According to PET-MAD-S 1.6 (machine-learned potential), AuAgLi3F5 (Imm2) has a cell volume V (Z = 2) of 213.2 Å³ and a volume per atom of 10.66 Å³.

According to MACE-MPA-0+D3(BJ) (machine-learned potential), Cd2Zn6SeSTe6 (Cm) has a cell volume V (32 atoms) of 901.0 Å³ and a volume per atom of 28.16 Å³.